At the LDA level, CuAl<sub>4</sub> [Immm] shows a unit-cell volume of 145.3 Å³ and a number of atoms in the cell of 10.
At the MS-B86bl level, Sr<sub>4</sub>Au [P2/m] shows a conventional cell volume (5 atoms) of 252.6 Å³.
At the r2SCAN+SOC level, vanadium digermanide [I4/mmm] shows a unit-cell volume (6 atoms) of 86.85 Å³.
At the WC level, ordered Si<sub>0.5</sub>Ge<sub>0.5</sub> [R-3m] shows a volume of the conventional unit cell (hexagonal axes) of 257.2 Å³ and a number of atoms in the cell of 12.